Computed values

Ga4N3Bi (P-4m2) | SevenNet-l3i5 (machine-learned potential) | cell volume V 126.3 Å³ | number of formula units Z 1 | volume per atom 15.79 Å³
Pd3Au2AgIn2 (R3m) | PBEsol | unit cell volume (hexagonal axes) 399.8 Å³ | number of atoms in the cell 24
BiSI (bismuth sulfoiodide) (I4₁md, #109) | r2SCAN | cell volume V (24 atoms) 851.5 Å³
YV₂Ru₂ (I4/mmm, #139) | r2SCAN | unit cell volume (10 atoms) 175.8 Å³ | volume per atom 17.58 Å³
SrAlSiH (P3m1, #156) | PBEsol | unit cell volume 73.67 Å³ | number of formula units Z 1
BaZn(BO₃)F (P6̄, #174) | r2SCAN | unit cell volume 95.27 Å³ | number of atoms in the cell 7
HfMnPt₆ (P4/mmm, #123) | r2SCAN | unit cell volume 124.3 Å³ | number of atoms in the cell 8
YScAl₂O₆ (P2₁/c, #14) | PBEsol | unit cell volume (20 atoms) 226.2 Å³
Cu3TaSeS3 (R3m) | r2SCAN | unit-cell volume (hexagonal axes) 509.2 Å³ | number of atoms in the cell 24 | volume per atom 21.21 Å³
Co₃Ni₄ (I4/mmm, #139) | r2SCAN | unit-cell volume 147.8 Å³ | number of formula units Z 2 | volume per atom 10.56 Å³
Sc₆MgZnO₂ (Fm3̄m, #225) | HSE06 | unit cell volume 688.5 Å³ | number of formula units Z 4 | volume per atom 17.21 Å³
SnO₂ (tin dioxide) (P4₂/nmc, #137) | rigid-ion Morse (force field) | conventional cell volume (Z = 2) 70.58 Å³